Simulation summary

r2SCAN+U predicts that Fe₄LuRaO₇ (P1, no. 1) has an electron DOS effective mass of 8.0 m₀, an effective density of states in the conduction band at room temperature of 5.7e+20 per cm³, a separation between the lowest conduction band and the next one of the same spin of 0.02 eV, an effective mass of holes of 25 m₀, a valence-band density-of-states effective mass of 12 m₀ and a N_v at room temperature of 1.1e+21 per cm³.
r2SCAN gives HgRb₄F₇ (C2/m, no. 12) an E_hull of 10 meV/atom, a cohesive energy of the solid of 3.20 eV atom⁻¹, a ρ of 4.54 g/cm³ and a ΔE_f with SOC of -2.404 eV atom⁻¹.